DFT results

At the r2SCAN level, non-crystalline Ni0.44Pt0.31B0.18P0.07 (remark: a learned potential made the glass) shows a vibrational entropy at 300 K of 3.70 k_B per atom and a zero-point energy of 41.7 meV/atom.